Task: estimate the r²SCAN+U shifted to the HSE06 gap result for TiW$_{3}$(PO$_{4}$)$_{6}$ in P1, no. 1.
Answer: static index of refraction (electronic only) 1.91, electronic dielectric constant 3.65, refractive index n (λ = 589 nm) 1.93, long-wavelength birefringence 0.059, birefringence at 589 nm 0.142 and direct optical absorption onset E$_{onset}$ at 1 μm⁻¹ 1.32 eV

Q: What does r²SCAN shifted to the HSE06 gap give for Mg$_{2}$(BO$_{3}$)F in R$\bar{3}$c, no. 167?
A: The static index of refraction (electronic only) is 1.39, the electronic dielectric constant is 1.92, the refractive index n (λ = 589 nm) is 1.39, the long-wavelength birefringence is 0.050, the birefringence at 589 nm is 0.052 and the Abbe coefficient is 71.

Task: estimate the r²SCAN shifted to the HSE06 gap + SOC result for FrRb$_{3}$Au$_{4}$ in R$\bar{3}$m, no. 166.
Answer: static index of refraction (electronic only) 2.57, electronic dielectric constant 6.63, refractive index n (λ = 589 nm) 3.21, long-wavelength birefringence 0.003, birefringence at 589 nm 0.001 and direct optical absorption onset E$_{onset}$ at 1 μm⁻¹ 1.55 eV

Task: estimate the r²SCAN+rVV10 shifted to the HSE06 gap result for Rb$_{3}$Ho$_{2}$BiS$_{6}$ in C2/m, no. 12.
Answer: static index of refraction (electronic only) 2.31, electronic dielectric constant 5.33, refractive index n (λ = 589 nm) 2.44, long-wavelength birefringence 0.137, birefringence at 589 nm 0.173 and Abbe coefficient 14

Task: estimate the r²SCAN+rVV10 shifted to the HSE06 gap result for C$_{17}$H$_{19}$NO$_{3}$ in P2$_{1}$, no. 4.
Answer: static index of refraction (electronic only) 1.79, electronic dielectric constant 3.21, refractive index n (λ = 589 nm) 1.87, long-wavelength birefringence 0.133, birefringence at 589 nm 0.188 and Abbe coefficient 11

Q: What does r²SCAN+rVV10 shifted to the HSE06 gap give for KNdTe$_{2}$ in R$\bar{3}$m, no. 166?
A: The static index of refraction (electronic only) is 2.50, the electronic dielectric constant is 6.26, the refractive index n (λ = 589 nm) is 2.83, the long-wavelength birefringence is 0.181, the birefringence at 589 nm is 0.333 and the direct optical absorption onset E$_{onset}$ at 1 μm⁻¹ is 2.69 eV.

Q: What does r²SCAN shifted to the HSE06 gap + SOC give for K$_{2}$LiBi in Cmcm, no. 63?
A: The static index of refraction (electronic only) is 2.82, the electronic dielectric constant is 7.96, the refractive index n (λ = 589 nm) is 3.35, the long-wavelength birefringence is 0.112, the birefringence at 589 nm is 0.723 and the direct optical absorption onset E$_{onset}$ at 1 μm⁻¹ is 0.75 eV.

Q: What does r²SCAN shifted to the HSE06 gap give for CuCmOTe in P4/nmm?
A: The static index of refraction (electronic only) is 2.84, the electronic dielectric constant is 8.08, the refractive index n (λ = 589 nm) is 3.14, the long-wavelength birefringence is 0.034, the birefringence at 589 nm is 0.081 and the direct optical absorption onset E$_{onset}$ at 1 μm⁻¹ is 2.35 eV.

Q: What does r²SCAN+rVV10 shifted to the HSE06 gap give for TmHBrCl in P63mc?
A: The static index of refraction (electronic only) is 2.03, the electronic dielectric constant is 4.11, the refractive index n (λ = 589 nm) is 2.08, the long-wavelength birefringence is 0.085, the birefringence at 589 nm is 0.097 and the Abbe coefficient is 30.

Q: What does r²SCAN+rVV10 shifted to the HSE06 gap give for AlSiSe in R$\bar{3}$m, no. 166?
A: The static index of refraction (electronic only) is 2.73, the electronic dielectric constant is 7.45, the refractive index n (λ = 589 nm) is 2.98, the long-wavelength birefringence is 0.096, the birefringence at 589 nm is 0.078 and the direct optical absorption onset E$_{onset}$ at 1 μm⁻¹ is 2.66 eV.

Task: estimate the r²SCAN+rVV10 shifted to the HSE06 gap result for RbKCdCl4 in I4mm.
Answer: static index of refraction (electronic only) 1.66, electronic dielectric constant 2.74, refractive index n (λ = 589 nm) 1.68, long-wavelength birefringence 0.003, birefringence at 589 nm 0.003 and Abbe coefficient 39

Task: estimate the r²SCAN+U shifted to the HSE06 gap result for FeCmTeO6 in P-31c.
Answer: static index of refraction (electronic only) 1.99, electronic dielectric constant 3.98, refractive index n (λ = 589 nm) 2.04, long-wavelength birefringence 0.054, birefringence at 589 nm 0.061 and Abbe coefficient 26

Q: What does r²SCAN shifted to the HSE06 gap give for lanthanum nitride in Pmmn, no. 59?
A: The static index of refraction (electronic only) is 2.99, the electronic dielectric constant is 8.96, the refractive index n (λ = 589 nm) is 2.82, the long-wavelength birefringence is 0.154, the birefringence at 589 nm is 0.146 and the direct optical absorption onset E$_{onset}$ at 1 μm⁻¹ is 1.11 eV.

Task: estimate the r²SCAN shifted to the HSE06 gap result for SrGaO(BO$_{3}$) in Pbam, no. 55.
Answer: static index of refraction (electronic only) 1.61, electronic dielectric constant 2.60, refractive index n (λ = 589 nm) 1.63, long-wavelength birefringence 0.036, birefringence at 589 nm 0.038 and Abbe coefficient 58

Q: What does r²SCAN shifted to the HSE06 gap give for KNpF$_{6}$ in P$\bar{3}$1c, no. 163?
A: The static index of refraction (electronic only) is 1.45, the electronic dielectric constant is 2.11, the refractive index n (λ = 589 nm) is 1.47, the long-wavelength birefringence is 0.016, the birefringence at 589 nm is 0.016 and the Abbe coefficient is 55.

Task: estimate the r²SCAN+rVV10 shifted to the HSE06 gap result for NaGe$_{3}$SbTe$_{5}$ in R3m, no. 160.
Answer: static index of refraction (electronic only) 5.30, electronic dielectric constant 28.1, refractive index n (λ = 589 nm) 6.43, long-wavelength birefringence 0.641, birefringence at 589 nm 2.732 and direct optical absorption onset E$_{onset}$ at 1 μm⁻¹ 1.22 eV

Q: What does r²SCAN+U shifted to the HSE06 gap give for NiNb$_{2}$Te$_{2}$O$_{10}$ in P$\bar{1}$, no. 2?
A: The static index of refraction (electronic only) is 2.20, the electronic dielectric constant is 4.86, the refractive index n (λ = 589 nm) is 2.27, the long-wavelength birefringence is 0.176, the birefringence at 589 nm is 0.197 and the Abbe coefficient is 24.

Q: What does r²SCAN shifted to the HSE06 gap give for CdTcO$_{4}$Cl in C2/m, no. 12?
A: The static index of refraction (electronic only) is 1.91, the electronic dielectric constant is 3.66, the refractive index n (λ = 589 nm) is 1.98, the long-wavelength birefringence is 0.033, the birefringence at 589 nm is 0.036 and the Abbe coefficient is 18.

Q: What does r²SCAN+rVV10 shifted to the HSE06 gap give for Cs$_{2}$SiTe$_{2}$Se in C2/m, no. 12?
A: The static index of refraction (electronic only) is 2.13, the electronic dielectric constant is 4.53, the refractive index n (λ = 589 nm) is 2.26, the long-wavelength birefringence is 0.206, the birefringence at 589 nm is 0.294 and the direct optical absorption onset E$_{onset}$ at 1 μm⁻¹ is 2.86 eV.

Q: What does r²SCAN+rVV10 shifted to the HSE06 gap give for TlCdPS4 in P21/m?
A: The static index of refraction (electronic only) is 2.51, the electronic dielectric constant is 6.31, the refractive index n (λ = 589 nm) is 2.68, the long-wavelength birefringence is 0.115, the birefringence at 589 nm is 0.143 and the direct optical absorption onset E$_{onset}$ at 1 μm⁻¹ is 2.89 eV.

Task: estimate the r²SCAN+rVV10 shifted to the HSE06 gap result for CaPu$_{2}$Br$_{6}$ in C2/m, no. 12.
Answer: static index of refraction (electronic only) 2.35, electronic dielectric constant 5.52, refractive index n (λ = 589 nm) 1.69, long-wavelength birefringence 0.628, birefringence at 589 nm 0.631 and direct optical absorption onset E$_{onset}$ at 1 μm⁻¹ 1.27 eV

Task: estimate the r²SCAN+rVV10 shifted to the HSE06 gap result for Li$_{2}$PbSnBr$_{6}$ in R3, no. 146.
Answer: static index of refraction (electronic only) 2.13, electronic dielectric constant 4.55, refractive index n (λ = 589 nm) 2.23, long-wavelength birefringence 0.039, birefringence at 589 nm 0.049 and Abbe coefficient 15

Task: estimate the r²SCAN shifted to the HSE06 gap result for La$_{3}$WN$_{5}$ in I4/mcm, no. 140.
Answer: static index of refraction (electronic only) 2.82, electronic dielectric constant 7.98, refractive index n (λ = 589 nm) 3.11, long-wavelength birefringence 0.065, birefringence at 589 nm 0.134 and direct optical absorption onset E$_{onset}$ at 1 μm⁻¹ 2.30 eV

Task: estimate the r²SCAN+rVV10 shifted to the HSE06 gap result for Bi$_{2}$ZnSe$_{4}$ in C2/m, no. 12.
Answer: static index of refraction (electronic only) 3.70, electronic dielectric constant 13.7, refractive index n (λ = 589 nm) 4.90, long-wavelength birefringence 0.339, birefringence at 589 nm 0.782 and direct optical absorption onset E$_{onset}$ at 1 μm⁻¹ 1.67 eV

Task: estimate the r²SCAN shifted to the HSE06 gap result for benitoite-type TlGe$_{3}$TaO$_{9}$.
Answer: static index of refraction (electronic only) 1.82, electronic dielectric constant 3.31, refractive index n (λ = 589 nm) 1.85, long-wavelength birefringence 0.004, birefringence at 589 nm 0.006 and Abbe coefficient 34

Q: What does r²SCAN+rVV10 shifted to the HSE06 gap give for HgPoCl in C2/m, no. 12?
A: The static index of refraction (electronic only) is 3.17, the electronic dielectric constant is 10.1, the refractive index n (λ = 589 nm) is 3.27, the long-wavelength birefringence is 1.511, the birefringence at 589 nm is 0.757 and the direct optical absorption onset E$_{onset}$ at 1 μm⁻¹ is 0.87 eV.

Q: What does r²SCAN+rVV10 shifted to the HSE06 gap give for CsCdRuCl$_{6}$ in C2, no. 5?
A: The static index of refraction (electronic only) is 1.79, the electronic dielectric constant is 3.22, the refractive index n (λ = 589 nm) is 2.01, the long-wavelength birefringence is 0.060, the birefringence at 589 nm is 0.341 and the direct optical absorption onset E$_{onset}$ at 1 μm⁻¹ is 2.10 eV.

Task: estimate the r²SCAN+rVV10 shifted to the HSE06 gap result for K$_{2}$TmSbTe$_{4}$ in P2/m, no. 10.
Answer: static index of refraction (electronic only) 3.01, electronic dielectric constant 9.05, refractive index n (λ = 589 nm) 3.97, long-wavelength birefringence 0.410, birefringence at 589 nm 1.194 and direct optical absorption onset E$_{onset}$ at 1 μm⁻¹ 1.91 eV

Q: What does r²SCAN+rVV10 shifted to the HSE06 gap give for C$_{8}$H$_{3}$NOS$_{2}$ in P2$_{1}$/c, no. 14?
A: The static index of refraction (electronic only) is 1.96, the electronic dielectric constant is 3.85, the refractive index n (λ = 589 nm) is 2.04, the long-wavelength birefringence is 0.570, the birefringence at 589 nm is 0.654 and the Abbe coefficient is 16.

Q: What does r²SCAN shifted to the HSE06 gap give for YAg$_{3}$S$_{3}$ in R$\bar{3}$, no. 148?
A: The static index of refraction (electronic only) is 2.66, the electronic dielectric constant is 7.05, the refractive index n (λ = 589 nm) is 2.97, the long-wavelength birefringence is 0.062, the birefringence at 589 nm is 0.039 and the direct optical absorption onset E$_{onset}$ at 1 μm⁻¹ is 2.29 eV.

Q: What does r²SCAN shifted to the HSE06 gap give for Gd$_{5}$As$_{2}$O$_{10}$Cl in C2/m, no. 12?
A: The static index of refraction (electronic only) is 2.03, the electronic dielectric constant is 4.12, the refractive index n (λ = 589 nm) is 2.07, the long-wavelength birefringence is 0.071, the birefringence at 589 nm is 0.077 and the Abbe coefficient is 33.

Task: estimate the r²SCAN shifted to the HSE06 gap + SOC result for PaOSeCl in R3m, no. 160.
Answer: static index of refraction (electronic only) 2.63, electronic dielectric constant 6.91, refractive index n (λ = 589 nm) 3.26, long-wavelength birefringence 0.268, birefringence at 589 nm 0.657 and direct optical absorption onset E$_{onset}$ at 1 μm⁻¹ 2.10 eV